tetragonal MgPbF<sub>4</sub> (#123) by PET-MAD-S 1.6 (machine-learned potential) → unit cell volume (6 atoms) 80.22 Å³
cubic RhPtGe (#216) by HSE → volume of the unit cell 188.4 Å³, number of atoms in the cell 12
orthorhombic Sr<sub>3</sub>Au<sub>2</sub>Zn (#62) by r²SCAN → volume of the unit cell (24 atoms) 728.6 Å³
triclinic Na<sub>3</sub>Li<sub>8</sub>CuAl<sub>12</sub>O<sub>24</sub> (#1) by HSE → conventional cell volume 514.6 Å³, number of atoms in the cell 48